DFT results

As$_4$HfMo [Cm, monoclinic] | DFT (r2SCAN) | smallest arsenic–arsenic separation d$_{min}$ 2.45 angstrom | first-neighbor distance r(Mo–As) 2.61 angstrom | first-neighbor distance r(Hf–As) 2.76 angstrom
LaZn3N3 [P63/mmc] | DFT (r2SCAN) | first-neighbor distance r(Zn–N) 2.00 angstrom | first-neighbor distance r(La–N) 2.54 angstrom
La$_4$ScTe$_5$ [R$\bar{3}$m, rhombohedral] | r2SCAN+rVV10 | first-neighbor distance r(Sc–Te) 2.99 angstrom | first-neighbor distance r(La–Te) 3.21 angstrom
Au$_2$BPPd$_6$ [R$\bar{3}$, rhombohedral] | DFT (r2SCAN) | first-neighbor distance r(Pd–B) 2.08 angstrom | first-neighbor distance r(Pd–P) 2.42 angstrom | first-neighbor distance r(Au–P) 2.55 angstrom
Bi$_2$O$_6$Se [Ccce, orthorhombic] | DFT (r2SCAN) | first-neighbor distance r(Se–O) 1.65 angstrom | first-neighbor distance r(Bi–O) 2.32 angstrom
HfZrCu6 [R-3] | DFT (r2SCAN) | smallest copper–copper separation d$_{min}$ 2.42 angstrom | first-neighbor distance r(Hf–Cu) 2.69 angstrom | first-neighbor distance r(Zr–Cu) 2.70 angstrom
N$_3$Na$_3$W [Cc, monoclinic] | DFT (r2SCAN) | first-neighbor distance r(W–N) 1.81 angstrom | first-neighbor distance r(Na–N) 2.34 angstrom
NbV2Ru3 [Pmma] | DFT (r2SCAN) | smallest vanadium–vanadium separation d$_{min}$ 2.51 angstrom | first-neighbor distance r(Nb–Ru) 2.60 angstrom
AgBa [Pm$\bar{3}$m, cubic] | DFT (r2SCAN) | first-neighbor distance r(Ba–Ag) 3.53 angstrom
AlCr$_8$Nb$_3$ [P3m1, trigonal] | DFT (r2SCAN) | smallest chromium–chromium separation d$_{min}$ 2.37 angstrom | first-neighbor distance r(Nb–Cr) 2.79 angstrom | first-neighbor distance r(Cr–Al) 2.83 angstrom
InO$_8$P$_2$Sr [C2/m, monoclinic] | DFT (r2SCAN) | first-neighbor distance r(P–O) 1.53 angstrom | first-neighbor distance r(In–O) 2.11 angstrom | first-neighbor distance r(Sr–O) 2.54 angstrom
C4H8Br2O2Zn [P21/c] | r2SCAN+rVV10 | first-neighbor distance r(H–C) 1.09 angstrom | first-neighbor distance r(C–O) 1.45 angstrom | first-neighbor distance r(Zn–O) 2.04 angstrom | first-neighbor distance r(Zn–Br) 2.31 angstrom
Sr3P2O2S6 [P-3m1] | DFT (r2SCAN) | first-neighbor distance r(P–O) 1.51 angstrom | first-neighbor distance r(P–S) 2.05 angstrom | first-neighbor distance r(Sr–O) 2.39 angstrom | first-neighbor distance r(Sr–S) 2.98 angstrom
Cs$_2$SbSn [Pmc2$_1$, orthorhombic] | r2SCAN+rVV10 | first-neighbor distance r(Sn–Sb) 2.95 angstrom | first-neighbor distance r(Cs–Sb) 3.77 angstrom
Ba$_2$S$_6$UV [Fm$\bar{3}$m, cubic] | DFT (r2SCAN) | first-neighbor distance r(V–S) 2.40 angstrom | first-neighbor distance r(U–S) 2.57 angstrom | first-neighbor distance r(Ba–S) 3.51 angstrom
BaBr$_8$Ca$_2$Ge [P2/m, monoclinic] | r2SCAN+rVV10 | first-neighbor distance r(Ge–Br) 2.79 angstrom | first-neighbor distance r(Ca–Br) 2.89 angstrom | first-neighbor distance r(Ba–Br) 3.16 angstrom
MoSiV$_2$ [Ama2, orthorhombic] | DFT (r2SCAN) | first-neighbor distance r(V–Mo) 2.36 angstrom | smallest vanadium–vanadium separation d$_{min}$ 2.36 angstrom | first-neighbor distance r(V–Si) 2.63 angstrom
C8H20O4P2Se5 [P-1] | r2SCAN+rVV10 | first-neighbor distance r(C–H) 1.09 angstrom | first-neighbor distance r(C–O) 1.46 angstrom | first-neighbor distance r(P–O) 1.58 angstrom | first-neighbor distance r(P–Se) 2.08 angstrom | smallest selenium–selenium separation d$_{min}$ 2.36 angstrom
C$_{12}$H$_{11}$NO$_3$S$_2$ [P$\bar{1}$, triclinic] | r2SCAN+rVV10 | first-neighbor distance r(C–H) 1.08 angstrom | first-neighbor distance r(C–O) 1.22 angstrom | first-neighbor distance r(C–N) 1.34 angstrom | smallest carbon–carbon separation d$_{min}$ 1.37 angstrom | first-neighbor distance r(C–S) 1.73 angstrom
AcMgO$_6$Os [P312, trigonal] | DFT (r2SCAN) | first-neighbor distance r(Os–O) 1.88 angstrom | first-neighbor distance r(Mg–O) 2.05 angstrom | first-neighbor distance r(Ac–O) 2.52 angstrom
BaAl4O7 [Pnma] | DFT (r2SCAN) | first-neighbor distance r(Al–O) 1.73 angstrom | first-neighbor distance r(Ba–O) 2.88 angstrom
AlFeRu$_2$ [Fm$\bar{3}$m, cubic] | DFT (r2SCAN) | first-neighbor distance r(Ru–Al) 2.57 angstrom | first-neighbor distance r(Ru–Fe) 2.57 angstrom
InRh$_2$Ta$_2$ [I4/mmm, tetragonal] | DFT (r2SCAN) | first-neighbor distance r(Ta–Rh) 2.67 angstrom | first-neighbor distance r(Rh–In) 2.91 angstrom
TiPdPtIn [F-43m] | DFT (r2SCAN) | first-neighbor distance r(Pd–In) 2.78 angstrom | first-neighbor distance r(Ti–Pd) 2.78 angstrom | first-neighbor distance r(Ti–Pt) 2.78 angstrom